At the PET-MAD-S 1.6 (machine-learned potential) level, trigonal ordered Sn$_{0.125}$Si$_{0.375}$Ge$_{0.5}$ in P3m1, #156 shows a lowest optical phonon frequency at Γ (imaginary shown as negative) of 47.41 1/cm.
At the r2SCAN+rVV10 level, monoclinic Bi1 La3 O2 in C2/m, #12 shows a density of 6.36 g/cm^3, a formation energy ΔE$_{cp}$ relative to the most competing phases of 127 meV/atom, a crystal binding energy relative to isolated atoms of 5.91 eV per atom and a N(E$_F$) of 0.21 per eV per atom.